First-principles data

| Formula | Symmetry | Theory | Remark | Result | lab value |
|---|---|---|---|---|---|
| Sb8Se9 | No. 166 | r2SCAN+rVV10 | - | elastic constant (C11) 90.8 GPa; elastic constant (C12) 26.2 GPa; elastic constant (C13) 22.4 GPa; elastic constant (C33) 33.2 GPa; elastic constant (C44) 20.2 GPa; elastic constant (C14) -10.8 GPa | - |
| InSe3 | P1 | r2SCAN+rVV10 and r2SCAN | signs depend on the cell's orientation | piezoelectric strain coefficient (d31) 2.7 pC/N; piezoelectric strain coefficient (d32) 0.8 pC/N; piezoelectric strain coefficient (d33) -5.1 pC/N; piezoelectric strain coefficient (d34) -66.1 pC/N; piezoelectric strain coefficient (d35) -6.2 pC/N; piezoelectric strain coefficient (d36) 2.5 pC/N | - |
| potassium iodide (110) surface | No. 225 | r²SCAN | - | surface energy 0.17 J/m² | KI (Fm-3m): surface energy = 0.139 J/m² ((001) face, extrapolated to 0 K, cleavage or contact angle) |
| NaScPuCl6 | No. 163 | r2SCAN+rVV10 | - | calculated least direct gap 0.54 eV; calculated band gap with spin-orbit coupling 0.45 eV | - |